Computed values

## LiZnGe3N5 (P21), C on N's site
r²SCAN, against HSE06's band edges results
depth of the impurity acceptor level above the top of the valence band: 1.03 eV
energy separation between the deepest defect level and the nearest band edge: 1.03 eV